First-principles data

With r2SCAN+rVV10, we obtain for PbBaO₂ in C2/m a net moment of 0.00 μB/formula unit.

With r2SCAN+rVV10, we obtain for ScAsS₃ in P2₁/m a net moment of 0.00 μB/formula unit.

With r2SCAN+U, we obtain for NpCoK₂O₆ in I4/mmm a net moment of 0.00 μB/formula unit.

Calculations on K2PdBr2Cl2 in C2 with DFT (r2SCAN) yield a net moment of 0.00 μB/formula unit.

With HSEsol, we obtain for V2Pd5Au in I4/mmm (remark: not the ground state) a net moment of 3.85 μB/formula unit.

With r2SCAN+rVV10, we obtain for manganous sulfide in R3̄m a net moment of 0.00 μB/formula unit.

With DFT (r2SCAN), we obtain for Sn₂AlCuP₄ in I4̄ a net moment of 0.00 μB/formula unit.

With DFT (r2SCAN), we obtain for WTi₂C₃ in P3̄m1 a net moment of 0.00 μB/formula unit.

Calculations on NiGeSi₂P₄ in I4̄ with hybrid DFT (HSE06) yield a net moment of 0.00 μB/formula unit.

With DFT (r2SCAN), we obtain for HfZr2Si3O12 in Fddd a net moment of 0.00 μB/formula unit.

Calculations on GaCuGeP₃ in P4/nmm with r2SCAN+rVV10 yield a net moment of 0.00 μB/formula unit.

Calculations on SrLa in P-3 with DFT (r2SCAN) (remark: the magnetic order is undecided) yield a net moment of 0.27 μB/formula unit.

With r2SCAN+rVV10, we obtain for FeNaS₂ in P4̄m2 a net moment of 0.00 μB/formula unit.

Calculations on YTiAl2O6 in I-42m with DFT-PBE (remark: another spin order may be lower) yield a net moment of 1.0 μB/formula unit.

Calculations on Cr4OTe3Cl4 in Pmm2 with rev-vdW-DF2 (remark: another spin order may be lower) yield a net moment of 12.68 μB/formula unit.

With DFT (r2SCAN), we obtain for GaZn₂Sr₂ in C2/m a net moment of 0.21 μB/formula unit.